Crystal; Symmetry; Case; Method; Cell volume per atom [A^3/atom]
Co4GeMn2Si; P4/mmm; biaxial ε∥ = +1%, (001) plane; r2SCAN meta-GGA; 11.3